1. ScRh2Sn (Fm-3m): DFT-r2SCAN largest atomic moment 0.35 μB, magnetisation 0.13 T, size of the spin polarisation at Fermi level 21 %, lead of parallel spins over the best other order 12 meV per magnetic atom